Calculated properties

DFT-r2SCAN gives the complex formed by Si replacing Hf and Si replacing Hf in hafnium oxide (HfO2) (Pca2_1) a metastable acceptor ionization energy (0/−1) of 4.75 eV and a metastable (−1/−2) defect level above the top of the valence band of 2.84 eV. DFT-r2SCAN gives MnPt2Sn4 (R-3m) a calculated band gap with SOC of 0.00 eV. DFT-r2SCAN gives Na3Th2NpN6 (C2/m) an average volume per atom of 16 A^3/atom. r²SCAN+rVV10 gives Pm-3m YbPd(110)/P-3m1 La2O2Se(01-11) a smallest cross-interface atomic separation of 2.26 Å and an interfacial dipole shift of 0.99 eV. r²SCAN+rVV10 predicts that ordered SnTe0.5Se0.5 (Pmc2_1) has a V_zz at the Te nucleus of -9.60 ×10²¹ V/m², a tellurium electric field gradient (EFG) asymmetry parameter of 0.68, a V_zz at the Se nucleus of -9.22 ×10²¹ V/m² and a selenium electric field gradient (EFG) asymmetry parameter of 0.22. r²SCAN+rVV10 gives P4_2/n Hf3Ge(100)/P2/c Lu2WO6(100) a smallest cross-interface atomic separation of 2.00 Å and an interfacial dipole shift of -0.45 eV. DFT-HSE06 predicts that Cs2AuSi (I-42m) has a calculated band gap E_g of 1.2 eV. DFT-r2SCAN gives YMg9Cu2 (I4_1/amd) a n(Y 4d) per atom summed over filled states of 2.6, an occupied Y 4d band center relative to the Fermi level of -1.12 eV, a n(Cu 3d) per atom summed over filled states of 9.9 and an occupied Cu 3d band center relative to the Fermi level of -2.99 eV. DFT (LDA) gives Au2C (P6_3/mmc) an average volume per atom of 14 A^3/atom. DFT-r2SCAN gives AgAlSi3O8 (P-1) an average ion-clamped dielectric constant of 2.60, an average static dielectric constant of 6.1, a mean energy ⟨ħω⟩ of the polar phonon modes of 51 meV and a mean phonon energy of 63 meV. DFT-r2SCAN gives MgMn4S6 (P-1) an enthalpy of formation of -1.1 eV per atom. DFT-r2SCAN gives Ba2Pt7Zn12 (P-6) a n(Ba 5p) per atom summed over filled states of 6.0, an occupied Ba 5p band center relative to the Fermi level of -13.18 eV, a n(Pt 5d) per atom summed over filled states of 9.4, an occupied Pt 5d band center relative to the Fermi level of -3.13 eV, a n(Zn 3d) per atom summed over filled states of 10 and an occupied Zn 3d band center relative to the Fermi level of -7.30 eV. r²SCAN+rVV10 predicts that amorphous Hf25Ti8.3O66.7 (remark: a learned potential made the glass) has a mass density ρ_m of 8.208 g/cm3, an elastic modulus (E) of 144.865 GPa, a mean cation coordination number of 6.265, an average bond length d_avg of 2.071 Å and a formation energy of -3.620 eV per atom. HSE12 gives ScTaC2 (R-3m) (fixed YTaC2 cell) a calculated band gap E_g of 0.0 eV. DFT-r2SCAN predicts that Zr6MnAs2 (P-62m) (remark: metallic, and in good metals electrons carry most of the heat) has a bulk modulus divided by modulus of rigidity of 1.87, a speed of sound (longitudinal) of 5.32 km s⁻¹, a transverse acoustic velocity of 2.98 km s⁻¹, an average speed of sound of 3.31 km s⁻¹, a characteristic Debye temperature Θ of 364 K and a κ_min of 0.85 W m-1 K-1. r²SCAN+rVV10 gives Ba3TeSe2 (P-3m1) (at 300 K) an a-axis phonon thermal conductivity κ_ph of 5.2 W m-1 K-1, a lattice thermal conductivity along [010] of 5.2 W m-1 K-1 and a phonon thermal conductivity parallel to c of 5.8 W m-1 K-1. DFT-PBEsol gives CsCdTlCl6 (P312) (under biaxial strain of -0.75% in the (0001) plane) a strain energy of 0.346 meV per atom and an average in-plane normal stress (+ tensile, − compressive) of -0.220 GPa. DFT-r2SCAN gives a Ca2Ga2Se2S3(0001) slab (P-3m1) a surface energy σ of 0.0 J/m2. r²SCAN+rVV10 predicts that Ba2MgTe3 (Pnma) has an average volume per atom of 37 A^3/atom. AM05 gives lanthanum cobaltite (LaCoO3) (Imma) a density of electronic states g(E) within roughly 0.2 eV on either side of the Fermi level of 0.633 states/eV per atom. GAM gives Ba2Ca2Ag4As3P (Cm) (remark: doubtful: it includes the strain energy of another functional's geometry) an enthalpy of formation of -0.4 eV per atom. r²SCAN+rVV10 predicts that amorphous germanium-silicon-tellurium (17 at.% Ge, 41 at.% Si and 42 at.% Te) (remark: a learned potential made the glass; this method failed its lab check; its conductivities tend to be low) has an AF thermal conductivity at 600 K of 0.165 W m-1 K-1. r²SCAN+U predicts that Ba2UNpO6 (C2/m) has a calculated band gap E_g of 1.3 eV. DFT-r2SCAN predicts that WMnIr6 (P-6m2) has a shortest Mn–Ir bond length of 2.69 Å, a d_NN(Ir–Ir) of 2.70 Å and a shortest W–Ir bond length of 2.70 Å. LDA+U gives Sr2MnTaO6 (Fm-3m) an average volume per atom of 12 A^3/atom. DFT-HSE06 predicts that YSiBO5 (P3121) has a calculated E_g^dir of 6.74 eV and a calculated band gap with SOC of 6.74 eV. DFT-HSE06 predicts that Cl on Se's site in zinc-blende ZnSe (F-43m) (remark: shallow levels aren't counted) has an equilibrium charge state over the whole gap of 1 e. DFT-r2SCAN predicts that Mg2ScO2(BO3) (Pbam) has an incompressibility of 158 GPa. r²SCAN shifted to the HSE06 gap gives Ba2Y3Si2O8F5 (Pba2) a n(0) of 1.68, an optical permittivity ε_opt of 2.81, an optical constant n at 589 nm of 1.69, a long-wavelength birefringence of 0.024, a birefringence (λ = 589 nm) of 0.025 and a constringence of 68. DD-RSH-CAM predicts that Mo on V's site in GaVO4 (Cmcm) (remark: further charges may be stable) has a (+1/0) defect level above the top of the valence band of 4.55 eV and a donor ionization energy (+1/0) of 1.77 eV. DFT-r2SCAN predicts that the 119Sn Mössbauer spectrum of InSn3 (P-6m2) has a ⟨δ⟩ relative to CaSnO3 or SnO2 of 2.90 mm/s. DFT-HSE06 predicts that MgPd3Pt2 (P-3m1) (fixed MgPd3Ag2 cell) has a lowest zone-center optical phonon frequency (negative if imaginary) of 70.47 cm-1.